Simulation summary

Q: What does HSE06 give for Rb4LiAg3F12 in Im-3m?
A: The calculated band gap is 1.08 eV.

Q: What does r2SCAN give for the (112) facet of BaSr2AlO4F in I4/mcm (outermost layer a half-occupied layer of Al2F2, subsurface O, from the bulk band edges)?
A: The surface electron affinity is -0.22 eV.

Q: What does HSE06+D3(BJ) give for NbMn2S6 in C2/m (remark: doubtful: the cells may be in different spin or electronic states, so their differences needn't come from the stated change)?
A: The density of states within about 0.2 eV of the Fermi level is 0.201 states/eV per atom and the spin polarisation near the Fermi level is 52.25 %.

Q: What does Slack's formula on r²SCAN's elastic constants give for rhombohedral Lu6UO12?
A: The lattice thermal conductivity at 300 K by Slack's formula is 3.2 W/(m K).

Q: What does r²SCAN+rVV10 give for K2GeSe3 in P-1 (at 300 K)?
A: The frequency below which heat is carried (50%) is 25 cm-1 and the frequency below which heat is carried (90%) is 97 cm-1.

Task: estimate the r2SCAN result for Zn2Al7 in P-31m (remark: metallic, and in good metals electrons carry most of the heat).
Answer: bulk over shear modulus 2.57, longitudinal sound speed 6.08 km/s, transverse sound speed 3.08 km/s, mean sound speed 3.45 km/s, Debye temperature 410 K and minimum lattice thermal conductivity 1.1 W/(m K)

Task: estimate the r²SCAN+rVV10 result for AlNb4Te4 in Pbam.
Answer: calculated band gap with spin-orbit coupling 0.00 eV

Task: estimate the PBEsol result for Fe5Pt3 in Cmmm.
Answer: shear modulus 80 GPa and Young's modulus 212 GPa

Q: What does r²SCAN+rVV10 with HSE06 band edges give for a Pt2Ge(10-11) (P-62m)/RbO(011) (Immm) Schottky contact (remark: this method failed a lab check: a barrier's change between two metals on one substrate)?
A: The electron barrier is 2.62 eV and the hole barrier is 0.88 eV.

Task: estimate the HSE06 + spin-orbit coupling result for electrons in Ba(OH)I in Pnma.
Answer: highest power factor over relaxation time (with a coefficient of at least 100 microvolt per K, 300 K) 5.4 ×10¹⁰ W/(m K² s)

Q: What does r²SCAN+rVV10 give for BaSrMg2Bi4 in I4mm?
A: The calculated band gap is 0.00 eV.

Q: What does r2SCAN give for the (10-14) facet of calcite-type AlBO3 (outermost layer O, subsurface AlBO, from the bulk band edges)?
A: The surface ionization energy is 8.34 eV.

Q: What does r2SCAN give for B-type Sc2O3 (at 600 K)?
A: The median free path (heat carriers) is 4.9 nm, the median speed (heat carriers) is 4.2 km/s and the median lifetime (heat carriers) is 1.1 ps.

Task: estimate the r2SCAN result for HfZrO4 in Cmmm.
Answer: mean static permittivity 28.0, mean polar phonon 83 meV and mean phonon 44 meV
Experiment gives Hf0.5Zr0.5O2 (alloy) a static permittivity of 61 (10 nm film, 1 kHz, zero bias, oxygen-deficient (0.1 s ozone dose), mixed orthorhombic/tetragonal, small-signal capacitance).

Task: estimate the r2SCAN result for TaMoIr2 in P4/mmm.
Answer: volume 15.3 Å³ per atom

Q: What does LDA give for WTa2S4Se2 in P3m1 (remark: doubtful: it includes the strain energy of another functional's geometry)?
A: The formation energy is -1.01 eV per atom.